{"compound": "Mg3Y3RhCuZn", "space_group": "P-62c", "method": "MACE-MPA-0 (machine-learned potential)", "conventional cell volume (18 atoms) [Å³]": 392.3}
{"compound": "tetragonal Ag3PSe4", "space_group": "I-42m, tetragonal", "method": "HSE06", "conventional cell volume (16 atoms) [Å³]": 408.0}
{"compound": "monoclinic Ga3AlCa2Te8", "space_group": "Pm, monoclinic", "method": "r2SCAN", "conventional cell volume (14 atoms) [Å³]": 448.0, "volume per atom [Å³]": 32.00}
{"compound": "thortveitite (scandium pyrosilicate)", "method": "PBEsol", "conventional cell volume [Å³]": 252.0, "number of formula units Z": 2}
{"compound": "triclinic RuHf31O64", "space_group": "P1, triclinic", "method": "r2SCAN", "conventional cell volume (96 atoms) [Å³]": 1068, "volume per atom [Å³]": 11.13}
{"compound": "rhombohedral GaRb2Te3O12", "space_group": "R-3m, rhombohedral", "method": "r2SCAN", "conventional cell volume (hexagonal axes) [Å³]": 773.3, "number of atoms in the cell": 54}
{"compound": "trigonal TiC (titanium(IV) carbide)", "space_group": "P3m1, trigonal", "method": "PBE", "conventional cell volume [Å³]": 113.6, "number of formula units Z": 5}
{"compound": "rhombohedral MgCN2 (magnesium carbodiimide)", "space_group": "R-3m, rhombohedral", "method": "r²SCAN+rVV10", "conventional cell volume (hexagonal axes, 12 atoms) [Å³]": 129.1, "volume per atom [Å³]": 10.76}
{"compound": "trigonal ReCrMoB6", "space_group": "P3m1, trigonal", "method": "r2SCAN", "conventional cell volume (Z = 1) [Å³]": 77.94}
{"compound": "rhombohedral Ge3Hf3N8", "space_group": "R-3m, rhombohedral", "method": "rSCAN", "conventional cell volume (hexagonal axes, Z = 3) [Å³]": 490.1, "volume per atom [Å³]": 11.67}
{"compound": "monoclinic AgNCO", "space_group": "P21/m, monoclinic", "method": "SevenNet-l3i5+D3(BJ) (machine-learned potential)", "conventional cell volume [Å³]": 114.8, "number of formula units Z": 2, "volume per atom [Å³]": 14.35}
{"compound": "monoclinic CuAuCs2O2", "space_group": "C2/m, monoclinic", "method": "r2SCAN", "conventional cell volume [Å³]": 338.0, "number of formula units Z": 2, "volume per atom [Å³]": 28.16}